Q: What does r2SCAN+U give for Ag4MoO5 [I-4]?
A: The net magnetic moment μ is 0.00 μB/atom.

Task: estimate the DFT-r2SCAN result for the (001) surface of Sc3CS2 [Immm] (ending in S over Sc).
Answer: direction-averaged surface stress (tensile positive) 1.2 N/m

Task: estimate the DFT-r2SCAN result for Ta2NiRh [P4mm].
Answer: real dielectric function ε_1(633 nm) 3.1 and absorptive part ε_2 of the complex permittivity for 633 nm light 27

Q: What does r2SCAN + spin-orbit coupling give for hole transport in zirconium(IV) molybdate [P-3m1]?
A: The 600 K Seebeck coefficient when doped to 1e+18 carriers per cubic centimeter is 849 μV K⁻¹, the 600 K Seebeck coefficient when doped to 1e+19 carriers per cubic centimeter is 650 μV K⁻¹, the 600 K Seebeck coefficient when doped to 1e+20 carriers per cubic centimeter is 452 μV K⁻¹ and the 600 K Seebeck coefficient when doped to 1e+21 carriers per cubic centimeter is 255 μV K⁻¹.

Q: What does DFT-r2SCAN give for K2AgS8O26 [P-1]?
A: The electric field gradient V_zz at K is 1.28 ×10²¹ V/m², the η_Q(K) is 0.67, the K quadrupolar coupling constant C_Q (absolute value) is 1.87 MHz, the highest NQR transition frequency for K is 1.00 MHz, the electric field gradient V_zz at Ag is -2.60 ×10²¹ V/m² and the η_Q(Ag) is 0.60.

Q: What does DFT-PBEsol give for TaTi3C2N2 [P4/mmm]?
A: The lowest optical phonon frequency at Γ (imaginary shown as negative) is 209.9 1/cm.

Q: What does DFT-r2SCAN give for La2Pt4In3Ge [P-4m2]?
A: The average Bader volume per La atom is 22.9 Å^3, the average Bader volume per Pt atom is 25.7 Å^3, the average Bader volume per In atom is 18.2 Å^3 and the average Bader volume per Ge atom is 18.3 Å^3.

Task: estimate the r2SCAN+rVV10 result for K3Pm2AcSe6 [C2/m].
Answer: m_h* (∥ a) 0.67 m₀, hole effective mass along b 0.68 m₀ and out-of-plane hole effective mass (⊥ ab) 2.8 m₀